Calculated properties

Compound, Theory, Remark, Result
amorphous 44.8SrO–21.2Al2O3–33.9SiO2 (mol%), r²SCAN with HSE06's shift, a learned potential made the glass, calculated Tauc gap 5.748 eV; refractive index at 633 nm 1.634
amorphous Ta70Si12Zr12Ti6 oxide, r²SCAN with HSE06's shift, a learned potential made the glass, calculated Tauc gap 4.710 eV; refractive index at 633 nm 2.044
amorphous Ge30Sn6As5Te59, r²SCAN with HSE06's shift, "a learned potential made the glass; this method failed a lab check: Tauc gap, between like materials", calculated Tauc gap 0.343 eV
amorphous 68.9HfO2–13Al2O3–18.1TiO2 (mol%), r²SCAN with HSE06's shift, a learned potential made the glass, calculated Tauc gap 4.331 eV; refractive index at 633 nm 2.066